Formula	Symmetry	Theory	Result
Co3PdNi2	P4/mmm	PBEsol	calculated energy gap 0.00 eV
Pt2SnVSe6	P1	r²SCAN+rVV10	density ρ 7.89 g/cm³; energy relative to competing phases 52 meV per atom; cohesive energy Ec 4.26 eV/atom; density of states at the Fermi energy 0.12 per eV per atom